First-principles data

## rhombohedral sodium lithium neptunium nitride (Na4LiNp3N8) in R-3m, #166
r2SCAN meta-GGA results
cohesive energy: 4.45 eV/atom
density: 6.91 g/cm³
formation energy with spin-orbit coupling: -0.920 eV/atom

## LaAg2AlIn in P4/mmm, 2 + 2 superlattice
r2SCAN meta-GGA results
formation energy: -0.4 eV/atom

## monoclinic SnGe2As3 in C2/m, #12
r²SCAN+rVV10 results
volume: 25 Å³/atom

## tetragonal titanium cobalt iridium germanide (TiCoIrGe) in I-4m2, #119
r2SCAN meta-GGA results
states at Fermi level with spin-orbit coupling: 0.15 per eV per atom

## Ba3Te2O9 in P63/mmc
r2SCAN meta-GGA results
strongest Raman line: 757 cm-1
strongest Raman line percent of area: 37
strongest Raman line efficiency: 270 ×10⁻⁹ per cm per sr
total Raman efficiency: 710 ×10⁻⁹ per cm per sr
mean electronic permittivity: 3.58

## hexagonal Ti4ZnSiN2 in P-6m2, #187
r2SCAN meta-GGA results
interband ε2 (3 eV): 13
interband ε2 (5 eV): 9.5

## rhombohedral barium lanthanum tantalum oxide (Ba2LaTaO6) in R-3, #148
GW (G0W0 from HSE06) results
calculated widest gap near the Fermi level: 5.471 eV
calculated gap between filled and empty levels: 5.471 eV

## hexagonal Sc2Ru3Ir intermetallic in P63/mmc, #194
r2SCAN meta-GGA results
shear modulus: 67.3 GPa
Young's modulus: 183 GPa
Poisson ratio: 0.36
density: 10 g/cm³
hydrostatic bulk modulus: 214 GPa
universal anisotropy index: 0.28

## monoclinic rubidium strontium protactinium sulfide (Rb3Sr2PaS6) in C2/m, #12
HSE06 hybrid DFT results
calculated least direct gap: 3.46 eV
calculated band gap with spin-orbit coupling: 3.35 eV
calculated least direct gap with spin-orbit coupling: 3.35 eV

## trigonal lead mercury zinc telluride (PbHgZn2Te4) in P3m1, #156
HSE12 results
mean electron effective mass: 0.48 m_e

## cubic IrSbTe (001) surface in P213, #198, film 12.8 angstroms in thickness
SCAN results
surface electron affinity: 4.6 eV

## trigonal niobium carbide (Nb2C) in P-3m1, #164, -2.4% strain applied along the [0001] axis
DFT (PBEsol) results
lowest optical phonon at the zone centre (negative if imaginary): 158.1 cm⁻¹

## rhombohedral cesium lead bromide (CsPbBr3) in R-3c, #167, point defect Ga_Pb, substituted fraction x = 1/6
r²SCAN+rVV10 results
remark: doubtful: the moment doesn't fit the electron count, so bands are partly filled on this k-mesh
net spin moment of the cell: 0.778 μB
largest spin moment on one atom: 0.259 μB

## monoclinic thallium cobalt oxide (TlCo3O6) in C2/m, #12
HSE06 hybrid DFT results
calculated band gap: 2.5 eV

## EuSn3 in Pm-3m, (100) surface, ending in EuSn over 2 Sn
r2SCAN meta-GGA results
work function: 2.8 eV

## tetragonal TlPb2BrF4 in P4/mmm, #123
r2SCAN meta-GGA results
electron density of states mass: 0.47 m_e
effective density of conduction states at 300 K: 8.1e+18 per cm³
distance to the next conduction band: 2.17 eV
hole mass: 2.4 m_e
hole density of states mass: 6.7 m_e
effective density of valence states at 300 K: 4.3e+20 per cm³